Calculated properties

r2SCAN+U predicts that Sr2MnSi2O7 melilite (temp. 300 K) has an a-axis lattice thermal conductivity of a single 100 nm grain of 1.4 W/(m·K), an intragrain lattice thermal conductivity along b for a grain size of 100 nm of 1.4 W/(m·K) and a c-axis κ_ph within one 100 nm crystallite of 1.2 W/(m·K).

r2SCAN+rVV10 gives CrAsSe3 [Pnma] (temp. 600 K) an a-axis lattice thermal conductivity of a single 100 nm grain of 0.64 W/(m·K), an intragrain lattice thermal conductivity along b for a grain size of 100 nm of 3.0 W/(m·K) and a c-axis κ_ph within one 100 nm crystallite of 0.35 W/(m·K).

r2SCAN predicts that BaSrO2 [R-3m] (temp. 300 K) has an a-axis lattice thermal conductivity of a single 100 nm grain of 3.1 W/(m·K), an intragrain lattice thermal conductivity along b for a grain size of 100 nm of 3.1 W/(m·K) and a c-axis κ_ph within one 100 nm crystallite of 2.8 W/(m·K).

r2SCAN+U gives Ba4Mn2O7 [Cmce] (temp. 300 K) an a-axis lattice thermal conductivity of a single 100 nm grain of 2.5 W/(m·K), an intragrain lattice thermal conductivity along b for a grain size of 100 nm of 3.4 W/(m·K) and a c-axis κ_ph within one 100 nm crystallite of 3.3 W/(m·K).

r2SCAN+rVV10 gives SrCa2Se3 [P-3m1] (temp. 600 K) an a-axis lattice thermal conductivity of a single 100 nm grain of 3.5 W/(m·K), an intragrain lattice thermal conductivity along b for a grain size of 100 nm of 3.5 W/(m·K) and a c-axis κ_ph within one 100 nm crystallite of 3.2 W/(m·K).

r2SCAN+rVV10 gives La2GeI2 [R-3m] (at 300 K) an a-axis lattice thermal conductivity of a single 100 nm grain of 3.2 W/(m·K), an intragrain lattice thermal conductivity along b for a grain size of 100 nm of 3.2 W/(m·K) and a c-axis κ_ph within one 100 nm crystallite of 0.47 W/(m·K).

r2SCAN predicts that strontium tetraborate [Pmn21] (temp. 600 K) has an a-axis lattice thermal conductivity of a single 100 nm grain of 4.6 W/(m·K), an intragrain lattice thermal conductivity along b for a grain size of 100 nm of 5.7 W/(m·K) and a c-axis κ_ph within one 100 nm crystallite of 5.8 W/(m·K).

r2SCAN+U gives MnPtF6 [R-3] (at 300 K) an a-axis lattice thermal conductivity of a single 100 nm grain of 4.3 W/(m·K), an intragrain lattice thermal conductivity along b for a grain size of 100 nm of 4.3 W/(m·K) and a c-axis κ_ph within one 100 nm crystallite of 6.2 W/(m·K).

r2SCAN predicts that Ra2ScO3F [I4mm] (temp. 300 K) has an a-axis lattice thermal conductivity of a single 100 nm grain of 3.5 W/(m·K), an intragrain lattice thermal conductivity along b for a grain size of 100 nm of 3.5 W/(m·K) and a c-axis κ_ph within one 100 nm crystallite of 1.4 W/(m·K).

r2SCAN predicts that La2B4O9 [P-1] (at 600 K) has an a-axis lattice thermal conductivity of a single 100 nm grain of 2.9 W/(m·K), an intragrain lattice thermal conductivity along b for a grain size of 100 nm of 2.2 W/(m·K) and a c-axis κ_ph within one 100 nm crystallite of 2.4 W/(m·K).

r2SCAN+U gives MnSnTeO6 [P-31c] (at 600 K) an a-axis lattice thermal conductivity of a single 100 nm grain of 3.5 W/(m·K), an intragrain lattice thermal conductivity along b for a grain size of 100 nm of 3.5 W/(m·K) and a c-axis κ_ph within one 100 nm crystallite of 2.0 W/(m·K).

r2SCAN+U predicts that BaFeF5 [P21/c] (temp. 300 K) has an a-axis lattice thermal conductivity of a single 100 nm grain of 1.1 W/(m·K), an intragrain lattice thermal conductivity along b for a grain size of 100 nm of 1.0 W/(m·K) and a c-axis κ_ph within one 100 nm crystallite of 1.1 W/(m·K).